DFT results

With r2SCAN+rVV10 with HSE06 band edges, we obtain for single-layer phosphorene/CoSi2(111) (remark: the sheet didn't stay whole; this method failed a lab check: a barrier's change between two contacts, against spectra) a ΦBn of 0.561 eV and a ΦBp of 0.956 eV.

Calculations on Ga3AuLa2 in Pmm2, orthorhombic with r2SCAN yield a shortest Ga–Ga distance of 2.50 Å, a nearest-neighbour Au–Ga distance of 2.56 Å, a nearest-neighbour La–Ga distance of 3.31 Å and a nearest-neighbour La–Au distance of 3.33 Å.

Calculations on TaHfF6 in Fm-3m, cubic with r2SCAN (remark: doubtful: a missing or small moment may come from starting with too little spin, or none; without LO-TO splitting) yield an ω_max(Γ) of 518 cm⁻¹.

Calculations on GaInNa2S4 in I-4, tetragonal (at the lattice parameters of Na2InGaSe4) with AK13 yield a relative permittivity εr (electronic contribution, averaged over directions) of 3.507, a long-wavelength refractive index n∞ averaged over polarisation directions of 1.873 and a birefringence n∥ − n⊥ relative to the optic axis of 0.023.

Calculations on a substitutional zinc impurity at the copper site (ZnCu) in In2CuLiS4 in I-4, tetragonal (substitution level 1/4) with r2SCAN yield a unit-cell parameter a of 5.623 Å, a c lattice constant of 11.31 Å, a mean distance between the dopant and its 4 nearest neighbours of 2.356 Å and a relative change in mean atomic volume of 1.986 %.

With r2SCAN, we obtain for Ga4PdRh2Sr in R-3m, rhombohedral a mean atomic volume of 18 Å3/atom.

Calculations on Te on As's site in LaAs2 in P21/c (site 4e at 0.46 0.15 0.67, in the growth that favours it most) with r2SCAN+rVV10 with HSE06 band edges yield a formation energy E_f of the defect with charge +1 for a Fermi level at the top of the valence band of 0.60 eV, a formation energy E_f of the defect with charge 0 for a Fermi level at the top of the valence band of 0.86 eV and a formation energy E_f of the defect with charge -1 for a Fermi level at the top of the valence band of 1.11 eV.

Calculations on W3PaRb2O12 in R-3m, rhombohedral with r2SCAN yield a number of 5d electrons per tungsten atom in filled states of 3.1, a W 5d-band center vs. EF (occupied states) of -6.97 eV, a number of 2p electrons per oxygen atom in filled states of 4.8 and an O 2p-band center vs. EF (occupied states) of -5.29 eV.